## SnSbTe in P3m1, no. 156
DFT-r2SCAN results
share of sunlight that a flat surface absorbs: 15 %
plasmonic quality −ε1/ε2 at 300 nm: 1.62
reflectance at 300 nm: 68 %
transmittance of daylight through a film 10 nm thick: 22 %
contrast of the reflectance between polarisations at 300 nm: 5 points

## intermetallic SrHg₄ in Imma, no. 74
DFT-r2SCAN results
share of sunlight that a flat surface absorbs: 30 %
plasmonic quality −ε1/ε2 at 350 nm: 0.95
reflectance at 350 nm: 61 %
transmittance of daylight through a film 10 nm thick: 33 %
contrast of the reflectance between polarisations at 350 nm: 12 points

## Li7Lu2Ir3 in P4/mmm
DFT-r2SCAN results
share of sunlight that a flat surface absorbs: 32 %
plasmonic quality −ε1/ε2 at 633 nm: 1.03
reflectance at 633 nm: 68 %
transmittance of daylight through a film 10 nm thick: 44 %
contrast of the reflectance between polarisations at 633 nm: 2 points
ratio of the second-greatest to the greatest of the three principal plasma energies: 1

## SrZnSi (strontium zinc silicide) in P6₃/mmc, no. 194
DFT-r2SCAN results
share of sunlight that a flat surface absorbs: 56 %
plasmonic quality −ε1/ε2 at 300 nm: 0.19
reflectance at 300 nm: 47 %
transmittance of daylight through a film 10 nm thick: 26 %
contrast of the reflectance between polarisations at 300 nm: 26 points
ratio of the second-greatest to the greatest of the three principal plasma energies: 1